DFT results

PdCo3Cu2Se8 (R3m, #160) was studied in r²SCAN, where its mean Bader charge (Cu) equals 0.49 e, its mean Bader charge (Co) equals 0.57 e, its mean Bader charge (Pd) equals 0.13 e and its mean Bader charge (Se) equals -0.35 e. cesium calcium bromide (CsCaBr3) (I4/mcm, #140) was studied in r2SCAN+rVV10, where its mean Bader charge (Cs) equals 0.87 e, its mean Bader charge (Ca) equals 1.56 e and its mean Bader charge (Br) equals -0.81 e.